Simulation summary

Crystal & Symmetry & Theory & Result \\
\hline
Ag2HgGeTeS3 & Cm & r2SCAN+rVV10, harmonic & ω$_{max}$ (r2SCAN) 388 cm^-1; S$_{vib}$(298 K, r2SCAN) 332.0 J/(mol K); r2SCAN imaginary soft-mode frequency (most negative value, 0 if none) 0 cm^-1; 1D u$_{rms}$(Ag) at 0 K (r2SCAN) 0.0574 angstrom; silver phonon band centre ω$_{av}$ (r2SCAN) 72 cm^-1; silver mean force constant ⟨F⟩ calculated with r2SCAN 51 N/m \\
Sr$_{3}$Zn$_{2}$Bi$_{4}$ & C2/m, monoclinic & r2SCAN+rVV10, harmonic & ω$_{max}$ (r2SCAN) 150 cm^-1; S$_{vib}$(298 K, r2SCAN) 435.6 J/(mol K); r2SCAN imaginary soft-mode frequency (most negative value, 0 if none) 0 cm^-1; one-dimensional root-mean-square displacement of zinc at 0 K from dispersion-corrected r2SCAN 0.0526 angstrom; zinc phonon band centre ω$_{av}$ (r2SCAN) 111 cm^-1; zinc mean force constant ⟨F⟩ calculated with r2SCAN 51 N/m \\